DFT results

With r2SCAN, we obtain for monoclinic Ca8Pt2Ag (Cm) a cell volume V (Z = 2) of 678.5 Å³.
Calculations on Hf2PNS (P-3m1) with r2SCAN+rVV10 yield a cell volume V of 176.5 Å³ and a number of formula units Z of 2.
With PBE, we obtain for monoclinic Ge3Si13 (Pm) a cell volume V of 337.3 Å³ and a number of formula units Z of 1.
With PBEsol, we obtain for rhombohedral CaAl2Bi2 (R-3m) a cell volume V (hexagonal axes, 15 atoms) of 448.1 Å³ and a volume per atom of 29.87 Å³.
Calculations on hexagonal Ni3SnIn2 (P-6m2) with optB86b-vdW yield a cell volume V of 103.0 Å³ and a number of formula units Z of 1.
Calculations on monoclinic YScB2N4 (Cm) with PBE yield a cell volume V (16 atoms) of 200.7 Å³ and a volume per atom of 12.54 Å³.
With PBEsol, we obtain for MnFeHfSi2 (I-4m2) a cell volume V of 135.6 Å³ and a number of atoms in the cell of 10.
Calculations on triclinic C7H8ClNO6 (P-1) with r2SCAN+rVV10 yield a cell volume V of 431.0 Å³ and a number of atoms in the cell of 46.
Calculations on NiAs-type ZrTe with OFR2 yield a cell volume V (4 atoms) of 94.13 Å³ and a volume per atom of 23.53 Å³.
Calculations on monoclinic Rb3(OH)3·2H2O (Pm) with PBEsol yield a cell volume V (Z = 1) of 203.4 Å³.
Calculations on trigonal BaCuO2 (P3121) with r2SCAN yield a cell volume V (Z = 3) of 196.7 Å³.
With rMS-RPBEl, we obtain for rhombohedral Cr2TiTa2C5 (R3m) (remark: doubtful) a cell volume V (hexagonal axes) of 304.5 Å³ and a number of formula units Z of 3.